Simulation summary

At the HSE06 level, Y4C7 (space group P21/c) shows a total magnetic moment of 0.00 μB per formula unit. At the r2SCAN level, LaEuPo$_{2}$ (space group P4/mmm, #123) (remark: another spin order may be lower) shows a total magnetic moment of 7.06 μB per formula unit. At the r2SCAN level, MnRu$_{5}$Si$_{4}$ (space group P4/mmm, #123) (remark: not the ground state) shows a total magnetic moment of 3.81 μB per formula unit. At the r2SCAN level, TbCoGa$_{5}$ (space group P4/mmm, #123) (remark: 4f moments left out) shows a total magnetic moment of 0.00 μB per formula unit. According to r2SCAN, Nb$_{2}$MoCo (space group P4/mmm, #123) has a total magnetic moment of 1.33 μB per formula unit. At the r2SCAN level, TaGe2 (space group Fddd) shows a total magnetic moment of 0.00 μB per formula unit. At the r2SCAN+rVV10 level, PdSe2 (space group C2/m) shows a total magnetic moment of 0.00 μB per formula unit. At the HSE06 level, TlTaTeO$_{6}$ (space group P312, #149) shows a total magnetic moment of 0.00 μB per formula unit.